We ran DFT-r2SCAN on Y2Sc3N5 in R3m (remark: without LO-TO splitting) and found that its highest phonon wavenumber at q = 0 (without LO–TO splitting) is 693 1/cm.

We ran DFT-r2SCAN on Ca2Pd4AuAs3 in P-4m2 and found that its real relative permittivity (n² − k²) at 633 nm is -5.9 and its imaginary part of the dielectric function at 633 nm is 12.

We ran SCAN+rVV10 on Nb₂Os₃Sn₂ in R3m, No. 160 ([0001] axis strained uniaxially by -3%) and found that its atomic volume is 17.2 A^3/atom.

We ran DFT-r2SCAN on clinopyroxene CaZnGe₂O₆ in C2/c, No. 15 (at 300 kelvin) and found that its phononic part of the thermal conductivity is 4.1 W m⁻¹ K⁻¹, its phonon thermal conductivity of the isotopically pure crystal is 4.2 W m⁻¹ K⁻¹, its phonon thermal conductivity κph in grains of size 100 nm is 3.2 W m⁻¹ K⁻¹, its thermal diffusivity of the lattice is 1.6 mm²/s, its volumetric heat capacity at constant volume is 2.61 MJ/(m³ K) and its heat-capacity-weighted phonon–phonon linewidth in per cent of frequency is 2.4.